Calculated properties

MACE-MPA-0 (machine-learned potential) gives orthorhombic HfZrTi₂O₈ (space group Amm2) a unit cell volume of 261.6 Å³ and a number of atoms in the cell of 24.

r2SCAN+rVV10 gives BiMoO4 (space group Pnna) a unit cell volume (Z = 4) of 319.4 Å³ and a volume per atom of 13.31 Å³.

r2SCAN predicts that monoclinic Mg₃Se₂Te (space group Cm) has a unit cell volume (Z = 2) of 342.6 Å³.

r2SCAN+U+rVV10 gives monoclinic MnCl₂·2H₂O (space group C2/m) a unit cell volume (18 atoms) of 227.5 Å³.

SevenNet-0 (machine-learned potential) predicts that orthorhombic CaSiOSe₂ (space group P2₁2₁2₁) has a unit cell volume of 452.8 Å³, a number of atoms in the cell of 20 and a volume per atom of 22.64 Å³.

r2SCAN gives La2LuMg (space group Fm-3m) a unit cell volume (16 atoms) of 514.2 Å³.

PET-OMat-S (machine-learned potential) gives tetragonal GeSc₂Se₂Te₂ (space group I4̄m2) a unit cell volume (14 atoms) of 376.6 Å³.

PBEsol predicts that cubic NbMnCoGa (space group F4̄3m) has a unit cell volume (Z = 4) of 202.6 Å³ and a volume per atom of 12.66 Å³.

PBE predicts that rhombohedral PtNiSi₄ (space group R3̄m) has a unit cell volume (hexagonal axes) of 270.1 Å³, a number of formula units Z of 3 and a volume per atom of 15.01 Å³.

BLYP predicts that tetragonal Tl₂BrI (space group P4/mmm) has a unit cell volume of 184.4 Å³, a number of formula units Z of 1 and a volume per atom of 46.10 Å³.

PBEsol predicts that vacancy-ordered double perovskite Cs₂SnBr₆ (space group Fm3̄m) has a unit cell volume of 1262 Å³ and a number of formula units Z of 4.

revTPSS gives cubic MoCr₄Al (space group F4̄3m) a unit cell volume (Z = 4) of 299.3 Å³.

r2SCAN predicts that tetragonal YCuOTe (space group P4/nmm) has a unit cell volume (Z = 2) of 149.0 Å³.

PBE gives Cd5ZnO6 (space group P-6m2) a unit cell volume (Z = 1) of 185.0 Å³ and a volume per atom of 15.42 Å³.

r2SCAN+rVV10 gives monoclinic Bi₂CuO₄ (space group C2/c) a unit cell volume of 422.0 Å³, a number of atoms in the cell of 28 and a volume per atom of 15.07 Å³.

Stillinger-Weber (force field) predicts that tetragonal Cd₅Se₂Te₃ (space group I4̄m2) has a unit cell volume of 627.3 Å³ and a number of atoms in the cell of 20.

PET-OMat-S (machine-learned potential) predicts that YSc2BN4 (space group Pmmm) has a unit cell volume (8 atoms) of 88.51 Å³ and a volume per atom of 11.06 Å³.

mBEEF gives monoclinic Rb₂LaInO₄ (space group P2/m) a unit cell volume (8 atoms) of 142.8 Å³.

r2SCAN gives monoclinic Ba₅C₂F₂ (space group C2/m) a unit cell volume (Z = 2) of 508.0 Å³.

r2SCAN predicts that cubic Zr₂Ni₆Al₅ (space group Pm3̄) has a unit cell volume (Z = 3) of 524.9 Å³.

r2SCAN predicts that Ca3Pt3CdPb (space group R-3m) (remark: doubtful: it relaxed to a cell whose proportions differ from the given one's by over 8%) has a unit cell volume (hexagonal axes) of 584.3 Å³, a number of formula units Z of 3 and a volume per atom of 24.35 Å³.

PBEsol gives B2 RhFe (space group Pm3̄m) a unit cell volume of 26.04 Å³ and a number of formula units Z of 1.

r2SCAN gives rhombohedral Pb₂ZrNbO₆ (space group R3m) a unit cell volume (hexagonal axes) of 421.9 Å³, a number of atoms in the cell of 30 and a volume per atom of 14.06 Å³.

r2SCAN gives tetragonal Cu₂Sb₂O₂SSe (space group P4mm) a unit cell volume (Z = 1) of 126.2 Å³.

r2SCAN gives YAuRu2O6 (space group P4/nbm) a unit cell volume (Z = 2) of 232.6 Å³ and a volume per atom of 11.63 Å³.

r2SCAN gives SrSn3Nb8O24 (space group C2) a unit cell volume (Z = 2) of 937.4 Å³ and a volume per atom of 13.02 Å³.

r2SCAN gives monoclinic BaTa₂Se₂S₄ (space group Cm) a unit cell volume of 504.7 Å³ and a number of formula units Z of 2.

r2SCAN+rVV10 gives BaAlSi (space group P-6m2) a unit cell volume (Z = 1) of 82.77 Å³.

MACE-MPA-0 (machine-learned potential) gives half-Heusler YAuPb a unit cell volume of 323.2 Å³ and a number of atoms in the cell of 12.

r2SCAN predicts that orthorhombic ZrCoSn (space group Pnma) has a unit cell volume (Z = 4) of 222.2 Å³.

PBEsol gives hexagonal SrCuAs (space group P6₃/mmc) a unit cell volume (Z = 2) of 129.9 Å³ and a volume per atom of 21.65 Å³.

PBE predicts that orthorhombic Ta₂NbAsO₁₀ (space group Amm2) has a unit cell volume of 458.2 Å³ and a number of formula units Z of 2.